DFT results

## SrCrP₂O₈ (P1̄)
r2SCAN+U results
Curie point Tc: 4.6 K
mean-field estimate of the ordering temperature: 25 K
Curie-Weiss temperature θCW: 25 K
width of the magnon spectrum: 13 meV
magnon stiffness constant D: 5.1 meV Å²
exchange stiffness constant: 0.03 pJ/m

## intermetallic ZrVCo₄ (F4̄3m)
r²SCAN results
Curie point Tc: 572 K
mean-field estimate of the ordering temperature: 911 K
Curie-Weiss temperature θCW: 693 K
width of the magnon spectrum: 568 meV

## nickel vanadium oxide (NiVO₄) (Cm)
r2SCAN+U results
Curie point Tc: 266 K
mean-field estimate of the ordering temperature: 414 K
Curie-Weiss temperature θCW: 414 K
width of the magnon spectrum: 408 meV
magnon stiffness constant D: 447 meV Å²
exchange stiffness constant: 3.0 pJ/m

## ZnIn2VO6 (P1)
r2SCAN+U results
Curie point Tc: 9.7 K
mean-field estimate of the ordering temperature: 13 K
Curie-Weiss temperature θCW: 13 K
width of the magnon spectrum: 10 meV
magnon stiffness constant D: 29 meV Å²
exchange stiffness constant: 0.10 pJ/m

## Ag2FeF6 (C2/m)
r²SCAN results
Curie point Tc: 240 K
mean-field estimate of the ordering temperature: 306 K
Curie-Weiss temperature θCW: 306 K
width of the magnon spectrum: 56 meV

## Cs₂NaFeC₆N₆ (P2₁/c)
r²SCAN results
Curie point Tc: 0.86 K
mean-field estimate of the ordering temperature: 1.1 K
Curie-Weiss temperature θCW: 1.1 K
width of the magnon spectrum: 0.84 meV
magnon stiffness constant D: 5.4 meV Å²
exchange stiffness constant: 0.01 pJ/m

## AgNi2O4 (R-3m)
r²SCAN results
Curie point Tc: 208 K
mean-field estimate of the ordering temperature: 238 K
Curie-Weiss temperature θCW: 238 K
width of the magnon spectrum: 269 meV

## Y8Se (P-62m)
r²SCAN results
Curie point Tc: 115 K
mean-field estimate of the ordering temperature: 145 K
Curie-Weiss temperature θCW: -57 K
width of the magnon spectrum: 168 meV

## CoP (Pnma)
r²SCAN results
Curie point Tc: 80 K
mean-field estimate of the ordering temperature: 98 K
Curie-Weiss temperature θCW: 98 K
width of the magnon spectrum: 264 meV

## vanadium ruthenium germanide (V₂Ru₃Ge) (Cmmm)
r²SCAN results
Curie point Tc: 239 K
mean-field estimate of the ordering temperature: 338 K
Curie-Weiss temperature θCW: 121 K
width of the magnon spectrum: 418 meV

## Ca3Ni6Pd2Pt (R-3m)
r²SCAN results
Curie point Tc: 229 K
mean-field estimate of the ordering temperature: 315 K
Curie-Weiss temperature θCW: 315 K
width of the magnon spectrum: 510 meV

## zinc manganese oxide (Zn₃Mn₃O₈) (C2/m)
r2SCAN+U results
Curie point Tc: 122 K
mean-field estimate of the ordering temperature: 211 K
Curie-Weiss temperature θCW: 210 K
width of the magnon spectrum: 45 meV
magnon stiffness constant D: 40 meV Å²
exchange stiffness constant: 1.2 pJ/m

## Li₄Mn₃VP₄O₁₆ (Pm)
r2SCAN+U results
Curie point Tc: 28 K
mean-field estimate of the ordering temperature: 47 K
Curie-Weiss temperature θCW: -47 K
width of the magnon spectrum: 8.1 meV
magnon stiffness constant D: 87 meV Å²
exchange stiffness constant: 0.23 pJ/m

## lithium actinium iridium oxide (LiAc₂IrO₆) (R3̄)
r²SCAN results
Curie point Tc: 83 K
mean-field estimate of the ordering temperature: 116 K
Curie-Weiss temperature θCW: 116 K
width of the magnon spectrum: 49 meV
magnon stiffness constant D: 110 meV Å²
exchange stiffness constant: 0.69 pJ/m

## Ba2NiTcO6 (R-3m)
r2SCAN+U results
Curie point Tc: 101 K
mean-field estimate of the ordering temperature: 184 K
Curie-Weiss temperature θCW: 76 K
width of the magnon spectrum: 198 meV
magnon stiffness constant D: 137 meV Å²
exchange stiffness constant: 1.2 pJ/m

## TlAg2PbF8 (P2/m)
r²SCAN results
Curie point Tc: 35 K
mean-field estimate of the ordering temperature: 102 K
Curie-Weiss temperature θCW: 102 K
width of the magnon spectrum: 210 meV